## ScVCrGa (F-43m, #216)
r²SCAN, quasi-harmonic to first order, at constant pressure, with the electrons' part, if any results
C$_p$(300 K) from r2SCAN: 99.2 J/(mol K)

## Ti$_2$GaN (P6$_3$/mmc, #194)
r²SCAN, quasi-harmonic to first order, at constant pressure, with the electrons' part, if any results
C$_p$(300 K) from r2SCAN: 83.2 J/(mol K)

## Cr$_4$GeS$_8$ (F-43m, #216)
r²SCAN, quasi-harmonic to first order, at constant pressure, with the electrons' part, if any results
C$_p$(300 K) from r2SCAN: 287 J/(mol K)

## zinc-blende GaP
r²SCAN, quasi-harmonic to first order, at constant pressure, with the electrons' part, if any results
C$_p$(300 K) from r2SCAN: 43.6 J/(mol K)
expt.: heat capacity 43.8 J/(mol K) (cubic)